compound & space group & functional & result \\
\hline
Hg3Cd3SeTe5 & P3m1 & DFT-PBEsol & cell volume (12 atoms) 401.3 Å³ \\
platinum (Pt) & - & DFT-PBEsol & cell volume (4 atoms) 60.44 Å³ \\
C40 NbSi2 & P6222 & vdW-DF-cx & cell volume 130.9 Å³; number of formula units Z 3 \\
Nb2Ir2In & P4/mbm & BEEF-vdW & cell volume 178.5 Å³; number of formula units Z 2 \\
Sr8BaLaZn2 & I4/mmm & MACE-MPA-0 (machine-learned potential) & cell volume (24 atoms) 1064 Å³ \\
GaBAsSb & I2_12_12_1 & DFT-PBEsol & cell volume (16 atoms) 319.7 Å³ \\
Ba2PtSi & Amm2 & PET-OMat-S (machine-learned potential) & cell volume 254.7 Å³; number of atoms in the cell 8 \\
Mg4Hf4Sb3As & Amm2 & DFT-PBEsol & cell volume 523.3 Å³; number of formula units Z 2; volume per atom 21.80 Å³ \\
PtAu2O5 & P2_1/m & DFT-r2SCAN & cell volume (16 atoms) 244.0 Å³; volume per atom 15.25 Å³ \\
CsHO & Pnma & SevenNet-l3i5 (machine-learned potential) & cell volume (12 atoms) 249.8 Å³ \\
CuAlGeS4 & I-4 & r²SCAN+rVV10 & cell volume 276.2 Å³; number of atoms in the cell 14 \\
Cd8ZnHg3S2Se10 & P1 & DFT-PBE & cell volume 690.2 Å³; number of atoms in the cell 24 \\
La3SnSi & Cmcm & r²SCAN+rVV10 & cell volume 585.6 Å³; number of formula units Z 4 \\
MoFeIr2 & P4/mmm & DFT-r2SCAN & cell volume 53.93 Å³; number of atoms in the cell 4 \\
V4Si9 & C222 & DFT-r2SCAN & cell volume (52 atoms) 671.8 Å³; volume per atom 12.92 Å³ \\
TiCuW2 & R3m & DFT-PBEsol & cell volume (hexagonal axes, 12 atoms) 181.4 Å³ \\